| Compound | Space group | Method | Result |
|---|---|---|---|
| Cs<sub>2</sub>AgBiCl<sub>6</sub> double perovskite | Fm-3m | r2SCAN+rVV10 | unit cell volume (Z = 4) 1232 Å³; volume per atom 30.81 Å³ |
| rhombohedral Au<sub>2</sub>ClI | R-3m | PET-OMat-S (machine-learned potential) | unit cell volume (hexagonal axes) 295.5 Å³; number of formula units Z 3 |
| LuGeSi | Cmcm | DFT-r2SCAN | unit cell volume 231.1 Å³; number of atoms in the cell 12 |
| monoclinic SnSi<sub>2</sub>O<sub>6</sub> | C2 | DFT-PBEsol | unit cell volume 254.7 Å³; number of formula units Z 2 |
| trigonal Ta<sub>3</sub>NbW<sub>2</sub>C<sub>3</sub> | P3m1 | BEEF-vdW | unit cell volume (Z = 1) 121.6 Å³ |
| orthorhombic Li<sub>3</sub>TaO<sub>4</sub> | Pmn2<sub>1</sub> | DFT-PBEsol | unit cell volume 178.1 Å³; number of formula units Z 2 |
| chalcopyrite CdSiAs<sub>2</sub> | - | mBEEF | unit cell volume 382.9 Å³; number of atoms in the cell 16; volume per atom 23.93 Å³ |
| cubic HfPdCu<sub>4</sub> | F-43m | DFT-r2SCAN | unit cell volume (24 atoms) 319.0 Å³ |
| monoclinic Ba<sub>6</sub>Pd<sub>2</sub>I<sub>3</sub>Cl | C2/m | r2SCAN+rVV10 | unit cell volume 943.2 Å³; number of formula units Z 2; volume per atom 39.30 Å³ |
| tetragonal CdPb<sub>4</sub>Se<sub>5</sub> | I-4m2 | PET-OMAD-S (machine-learned potential) | unit cell volume (Z = 2) 723.5 Å³ |
| tetragonal KMgBi | P4/nmm | DFT-r2SCAN | unit cell volume (6 atoms) 201.4 Å³; volume per atom 33.57 Å³ |
| tetragonal Ba<sub>2</sub>MnTaO<sub>6</sub> | I4/mmm | DFT-HSE06 | unit cell volume (20 atoms) 267.6 Å³; volume per atom 13.38 Å³ |